First-principles data

Crystal	Space group	Case	Method	Remark	Result
K2Na2Sm4Ta2O13	#15	-	r²SCAN	-	absolute value of eQV_zz/h at the sodium nucleus 1.64 MHz; highest Na NQR frequency 0.823 MHz; EFG V_zz (Ta) 22.2 ×10²¹ V/m²; η of the EFG at Ta 0.88; absolute value of eQV_zz/h at the tantalum nucleus 1698 MHz; highest Ta NQR frequency 334 MHz
Hf2PdNi3Al2	#156	(11-20) slab, 10.2 Å thin film	GGA-PBEsol	-	specific surface energy 2.20 J/m2
strontium orthostannate	#138	substitutional vanadium on the Sn site, site fraction 1/4	r²SCAN	-	cell spin magnetic moment 1 Bohr magnetons; highest spin moment of any atom 0.850 Bohr magnetons
chalcopyrite magnesium germanium phosphide	-	substitutional Mo on the Ge site (Mo_Ge), site fraction 1/10	HSE	-	theoretical energy of the lowest unoccupied state relative to the highest occupied state 0.997 eV
face-centered cubic Pt(111)/monoclinic HgCdO2(100) stack, fit 2	-	-	r²SCAN+rVV10 with HSE06 band edges	this method failed a lab check: a barrier's change between two metals on one substrate	Schottky barrier Φ_n 0.314 eV; Schottky barrier Φ_p 1.54 eV
half-Heusler VCoSn	F-43m	holes	r²SCAN+SOC	The undoped crystal's own electrons and holes change the coefficient by 10 μV/K or more up to 10¹⁸ per cm³ at 600 K and up to 10¹⁹ at 900 K, and the second set's often at heavier doping and lower temperature too. Those values hang on the gap, and on giving electrons and holes the same relaxation time	Seebeck coefficient at 900 K and a carrier concentration of 1e+18 cm⁻³ 42 μV/K; Seebeck coefficient at 900 K and a carrier concentration of 1e+19 cm⁻³ 405 μV/K; Seebeck coefficient at 900 K and a carrier concentration of 1e+20 cm⁻³ 503 μV/K; Seebeck coefficient at 900 K and a carrier concentration of 1e+21 cm⁻³ 313 μV/K
Ca2Pd2Ge	#15	(010) slab, 11.2 Å thin film	MACE-MPA-0 (machine-learned potential)	-	specific surface energy 0.90 J/m2
Rb3Sr2NpTe6	#12	-	r²SCAN+rVV10	-	effective electron mass in the a direction 0.75 m₀; m_e* along b 6.4 m₀
ScInAl2N4	#12	-	AM05	-	electron band mass 0.57 m₀
Er2CoGe2	#12	-	r²SCAN	-	total magnetization excluding 4f moments 0.00 μB per formula unit
Rb2IrNb3O12	#166	-	r²SCAN	-	EFG V_zz (Rb) 0.37 ×10²¹ V/m²; η of the EFG at Rb 0.00; absolute value of eQV_zz/h at the rubidium nucleus 1.19 MHz; highest Rb NQR frequency 0.596 MHz; EFG V_zz (Nb) 9.15 ×10²¹ V/m²; η of the EFG at Nb 0.10
Al4GeHfO10	#38	-	r²SCAN	-	lowest Γ-point phonon frequency excluding acoustic modes (imaginary reported as negative) 107.3 cm-1
indium nitride	-	(21-30) slab	r²SCAN	-	specific surface energy 1.53 J/m2
La6CoIn2	#12	-	r²SCAN+DMFT at 600 K with a fixed double counting	-	percentage of magnetic-ion-derived states at the poorer edge of the DMFT gap E_g, reported as 0 if E_g is zero or set by a wide band 0.00 %
ZnMnAl4Se8	#81	-	r²SCAN+rVV10	-	average on-site plus induced spin moment μ_s per Mn 5 Bohr magnetons
AgAu2Ge2Si3P6	#121	temperature: 300	Boltzmann equation in r²SCAN	-	average phonon broadening relative to mode frequency at 300 K from the BTE with the r2SCAN functional 8.27 %
CdLa2MnO6	#148	-	HSE	-	highest spin moment of any atom 2.756 Bohr magnetons
HfFe5	#216	external pressure of 5 GPa	GGA-PBEsol	-	mean atomic volume 12.2 Å³/atom
calcium scandate	#227	300 K	r²SCAN	-	κ_ph 14 W m⁻¹ K⁻¹; lattice thermal conductivity without isotope scattering 14 W m⁻¹ K⁻¹; lattice thermal conductivity at a grain size of 100 nm 8.2 W m⁻¹ K⁻¹; lattice thermal diffusivity 5.6 mm²/s; C_V 2.43 MJ/(m³ K); heat-capacity-weighted relative anharmonic linewidth (% of phonon frequency) 1.7
AgCo2Se4	Fd-3m	-	r²SCAN	-	η of the EFG at Se 0.00
C16H10Se4	#14	-	HSE	-	theoretical E_gap 1.75 eV
Ag2CrF5	Immm	-	r²SCAN+U and HSE06	-	electronic contribution to the dielectric constant 2.74; ionic permittivity 4.09; refractive index 1.65; optical anisotropy Δn 0.044; reflectance in the transparent region below the gap 0.061; α_e 9.51 Å³ per formula unit
HfPdP	#189	-	PET-OMat-S (machine-learned potential)	-	mean atomic volume 15.9 Å³/atom
amorphous Ge16Si11P6Se67	-	-	r²SCAN+rVV10	a learned potential made the glass	density ρ 3.707 g/cc; modulus of elasticity 12.282 GPa; CN_avg 2.593; bond length averaged over all bonds 2.336 Å; formation energy E_f -0.229 eV atom⁻¹
ScGaO3	#15	(110) slab, top layer O, then Sc	r²SCAN	-	filled surface-state position with respect to the VB maximum 0.27 eV; mean in-plane tensile surface stress 0.8 N/m
CuTlSe2	#122	-	GGA-PBEsol	-	bulk modulus B_0 56 GPa
Ca2CdSnCl8	P2/m	-	r²SCAN+rVV10 shifted to the HSE06 gap	-	n(0) 1.85; electronic contribution to the dielectric constant 3.43; n at 589 nm 1.90; optical birefringence (λ → ∞) 0.054; birefringence Δn at 589 nm 0.057; reciprocal dispersive power 24
Ag3Sn3Se8	R-3m	-	r²SCAN+rVV10	-	J_s 0.023 T; electron spin polarisation at ε_F -29 %
Si7C	#121	external pressure of 5 GPa	PET-OMat-S (machine-learned potential)	-	average lattice thermal conductivity at 300 K 85.50 W m⁻¹ K⁻¹; in-plane (⊥ c) lattice thermal conductivity at 300 K 91.00 W m⁻¹ K⁻¹; lattice thermal conductivity parallel to c (300 K) 74.50 W m⁻¹ K⁻¹; direction-averaged lattice contribution to the thermal conductivity at 300 K with every element isotopically pure 89.68 W m⁻¹ K⁻¹
amorphous B–N–H (39 at.% B, 26 at.% N and 35 at.% H, ρ = 2.630 g/cm³)	-	-	r²SCAN+rVV10	a learned potential made the glass; the glass is under strong stress; this method failed its lab check; its conductivities tend to be low	thermal conductivity at 600 K from Allen-Feldman theory 2.62 W m⁻¹ K⁻¹
AgZn3(CO3)4	#5	300 K	r²SCAN	-	κ_ph 2.3 W m⁻¹ K⁻¹; lattice thermal conductivity without isotope scattering 2.3 W m⁻¹ K⁻¹; lattice thermal conductivity at a grain size of 100 nm 1.8 W m⁻¹ K⁻¹; lattice thermal diffusivity 0.89 mm²/s; C_V 2.61 MJ/(m³ K); heat-capacity-weighted relative anharmonic linewidth (% of phonon frequency) 3.6
NaPb2InCl8	P2/m	-	r²SCAN+rVV10	-	EFG V_zz (In) -1.58 ×10²¹ V/m²; η of the EFG at In 0.42; absolute value of eQV_zz/h at the indium nucleus 29.6 MHz; highest In NQR frequency 4.86 MHz